{"compound": "Mo2IrCo5", "space_group": "Amm2", "method": "PBEsol+DMFT", "Sommerfeld coefficient γ [mJ/(mol K²)]": 36.352}
{"compound": "tetragonal CoCuNi", "space_group": "P4mm, #99", "system": "(110) face, 3.5 Å film", "method": "PBEsol+DMFT", "Sommerfeld coefficient γ [mJ/(mol K²)]": 58.38}
{"compound": "Y2ZrCo2", "space_group": "Immm", "system": "(100) surface, 3.8 Å film", "method": "PBEsol+DMFT", "Sommerfeld coefficient γ [mJ/(mol K²)]": 8.005}
{"compound": "monoclinic Co₂NiRu", "space_group": "Cm, #8", "system": "at 4 GPa", "method": "PBEsol+DMFT", "Sommerfeld coefficient γ [mJ/(mol K²)]": 33.076}
{"compound": "hexagonal GeMn₃", "space_group": "P6₃/mmc, #194", "system": "at 12 GPa", "method": "PBEsol+DMFT", "Sommerfeld coefficient γ [mJ/(mol K²)]": 57.48, "measured": "GeMn3 (phase not stated) at ambient pressure: Sommerfeld coefficient 22.48 mJ/(mol K²) (single crystal, fit over 2-15 K, low-temperature specific heat)"}
{"compound": "Ta2NbW3", "space_group": "Cmmm", "method": "PBEsol+DMFT", "Sommerfeld coefficient γ [mJ/(mol K²)]": 10.290}
{"compound": "monoclinic Co₂Cu₃Ni₂", "space_group": "Cm, #8", "method": "PBEsol+DMFT", "Sommerfeld coefficient γ [mJ/(mol K²)]": 52.843}
{"compound": "HfTa2Nb3C6", "space_group": "P4/mmm", "method": "PBEsol+DMFT", "Sommerfeld coefficient γ [mJ/(mol K²)]": 9.49}
{"compound": "tetragonal Ge₂Hf₂Pd", "space_group": "P4/mbm, #127", "system": "(100) face, 6.5 Å film", "method": "PBEsol+DMFT", "Sommerfeld coefficient γ [mJ/(mol K²)]": 3.905}
{"compound": "hexagonal CNbSiZr", "space_group": "P6̄m2, #187", "system": "on the lattice of ZrNbAlC", "method": "PBEsol+DMFT", "Sommerfeld coefficient γ [mJ/(mol K²)]": 4.544}
{"compound": "tetragonal NbV", "space_group": "P4/nmm, #129", "method": "PBEsol+DMFT", "Sommerfeld coefficient γ [mJ/(mol K²)]": 10.044, "measured": "Nb0.5V0.5 (alloy, Im-3m): Sommerfeld coefficient 8.16 mJ/(mol K²)"}
{"compound": "tetragonal Al₄Co₅Ge", "space_group": "P4/mmm, #123", "method": "PBEsol+DMFT", "Sommerfeld coefficient γ [mJ/(mol K²)]": 23.98}
{"compound": "tetragonal Co₃Fe₂IrTi₆", "space_group": "I4mm, #107", "system": "-4.5% biaxial strain in the (110) plane", "method": "PBEsol+DMFT", "Sommerfeld coefficient γ [mJ/(mol K²)]": 36.95}
{"compound": "tetragonal Fe₄MoV₅", "space_group": "P4/mmm, #123", "method": "PBEsol+DMFT", "Sommerfeld coefficient γ [mJ/(mol K²)]": 93.23}
{"compound": "tetragonal AlCCuFe₂", "space_group": "P4/mmm, #123", "method": "PBEsol+DMFT", "Sommerfeld coefficient γ [mJ/(mol K²)]": 25.820}
{"compound": "VFeIrNi", "space_group": "Pmmm", "system": "+0.5% biaxial strain in the (001) plane", "method": "PBEsol+DMFT", "Sommerfeld coefficient γ [mJ/(mol K²)]": 16.364}